Crystal & Symmetry & Functional & Result \\
\hline
Cs3V2O2F7 & C2/c & PBE+U & unit cell volume (Z = 4) 1113 Å³ \\
Sc3RhAu2 & P-3m1 & DFT-PBEsol & unit cell volume 108.5 Å³; number of atoms in the cell 6 \\
Cu$_{4}$Ge$_{4}$HfY$_{2}$ & Imm2, No. 44 & DFT-r2SCAN & unit cell volume (22 atoms) 368.1 Å³; volume per atom 16.73 Å³ \\
GaAlBi2 & R3m & DFT-PBE & unit cell volume (hexagonal axes) 406.8 Å³; number of formula units Z 3; volume per atom 33.90 Å³ \\
indium monoiodide & Cmcm, No. 63 & PET-OMat-S (machine-learned potential) & unit cell volume 312.5 Å³; number of atoms in the cell 8 \\
F$_{5}$Li$_{9}$O$_{4}$Pd$_{2}$ & Immm, No. 71 & r²SCAN+rVV10 & volume of the unit cell (Z = 2) 362.8 Å³ \\
NbO$_{5}$Ta & Pm, No. 6 & DFT-r2SCAN & conventional cell volume 96.86 Å³; number of atoms in the cell 7 \\
Al$_{2}$AsIn$_{3}$P$_{4}$ & Imm2, No. 44 & DFT-PBEsol & cell volume V 475.0 Å³; number of formula units Z 2 \\
digallium tritelluride & I4$_{1}$md, No. 109 & PET-OMAD-S (machine-learned potential) & cell volume V (Z = 4) 691.2 Å³; volume per atom 34.56 Å³ \\
Mo$_{2}$SSi & P-6m2, No. 187 & DFT-PBE & unit cell volume (4 atoms) 59.04 Å³ \\
IrTi & Cmmm, No. 65 & r²SCAN+rVV10 & unit cell volume 117.7 Å³; number of atoms in the cell 8; volume per atom 14.71 Å³ \\
zincblende boron nitride & - & vdW-DF-cx & volume of the unit cell 47.79 Å³; number of atoms in the cell 8 \\